La2Pt4As3P (P-4m2)
functional: r2SCAN
states at Fermi level with spin-orbit coupling: 0.28 per eV per atom

Ba2AgZn3Sb4 (P-4m2)
functional: r2SCAN+rVV10
states at Fermi level with spin-orbit coupling: 0.24 per eV per atom